DFT results

- CoMnSe3 (Cc): r2SCAN meta-GGA unit-cell volume 483.4 Å³, number of atoms in the cell 20
- Ge2BiSbTe4Se (Cm): DFT (PBEsol) unit-cell volume (Z = 2) 537.6 Å³
- Cu2AlSe3 (No. 9): HSE06 hybrid DFT unit-cell volume 516.0 Å³, number of formula units Z 4
- anti-Ruddlesden–Popper Ca4As2O (No. 139): DFT-LDA unit-cell volume (14 atoms) 298.4 Å³
- RhAl6Ge2 (No. 189): DFT-LDA unit-cell volume (9 atoms) 143.5 Å³
- Co2Fe3Cr(PO4)6 (No. 146): r2SCAN+U unit-cell volume (hexagonal axes) 1286 Å³, number of formula units Z 3, volume per atom 11.91 Å³
- CdAlSiN3 (No. 4): HSE06 hybrid DFT unit-cell volume 135.5 Å³, number of atoms in the cell 12
- Be3SO2 (No. 36): rVV10 unit-cell volume (24 atoms) 221.4 Å³
- NaBi (P4/mmm): DFT (PBEsol) unit-cell volume (2 atoms) 55.61 Å³
- Cu2AgIn2Sn (No. 115): HSE06 hybrid DFT unit-cell volume (Z = 1) 122.7 Å³, volume per atom 20.45 Å³
- Na2Ce2USe6 (No. 12): r2SCAN+rVV10 unit-cell volume 641.7 Å³, number of formula units Z 2
- Ga3P2Sb (I-4m2): DFT-LDA unit-cell volume 265.0 Å³, number of formula units Z 2
- Sb2SeTe2 (Cm): MACE-MPA-0+D3(BJ) (machine-learned potential) unit-cell volume 598.1 Å³, number of atoms in the cell 20, volume per atom 29.91 Å³
- NbMoCu2Al4 (No. 115): DFT (PBEsol) unit-cell volume (Z = 1) 115.5 Å³
- La2PtAlSi2 (No. 44): PET-OMAD-S (machine-learned potential) unit-cell volume 263.5 Å³, number of atoms in the cell 12
- K2Pt3Se4 (No. 69): DFT (PBEsol) unit-cell volume 921.3 Å³, number of atoms in the cell 36